First-principles data

wurtzite MgO [P63mc]
functional: GGA-PBE
unit cell volume (4 atoms): 48.56 Å³

cubic GeSe
functional: GGA-PBEsol
unit cell volume (Z = 4): 171.3 Å³
volume per atom: 21.41 Å³

tetragonal Fe9Co2Pd [P4/mmm, tetragonal]
functional: GGA-PBEsol
unit cell volume: 137.4 Å³
number of atoms in the cell: 12
volume per atom: 11.45 Å³

rhombohedral Pt3Ga [R-3m, rhombohedral]
functional: PET-OMat-S (machine-learned potential)
unit cell volume (hexagonal axes, 12 atoms): 183.5 Å³

monoclinic HfO2 [P21/c, monoclinic]
functional: SevenNet-0 (machine-learned potential)
unit cell volume: 139.6 Å³
number of formula units Z: 4

cubic TiFeNiZn [F-43m, cubic]
functional: r²SCAN
unit cell volume: 200.5 Å³
number of atoms in the cell: 16

tetragonal WRuNi2 [I-4m2, tetragonal]
functional: WC
unit cell volume: 100.1 Å³
number of atoms in the cell: 8

tetragonal Eu2STe [P4/mmm, tetragonal]
functional: PBE+U
unit cell volume: 129.1 Å³
number of formula units Z: 1

tetragonal Ti6CoPt [I4/mmm, tetragonal]
functional: GGA-PBEsol
unit cell volume: 242.6 Å³
number of atoms in the cell: 16

CrS2 [P-3m1]
functional: r2SCAN+rVV10
unit cell volume: 51.66 Å³
number of formula units Z: 1
volume per atom: 17.22 Å³

MnGa2Br6Cl2 [C2/m]
functional: r2SCAN+U+rVV10
unit cell volume (Z = 2): 656.0 Å³

tetragonal ordered Sr0.25Ca0.75Ag [P4/mmm, tetragonal]
functional: r²SCAN
unit cell volume: 209.9 Å³
number of atoms in the cell: 8

Ba2MgH6 [Fm-3m]
functional: GGA-PBEsol
unit cell volume (Z = 4): 502.6 Å³

hexagonal Pd6HfGe4 [P-6m2, hexagonal]
functional: r²SCAN
unit cell volume: 174.7 Å³
number of atoms in the cell: 11

orthorhombic In3GaSe3S [Pmc21, orthorhombic]
functional: r2SCAN+D3(BJ)
unit cell volume: 441.4 Å³
number of formula units Z: 2

tetragonal Sn2PbSi5 [P-42m, tetragonal]
functional: SevenNet-0 (machine-learned potential)
unit cell volume: 212.2 Å³
number of formula units Z: 1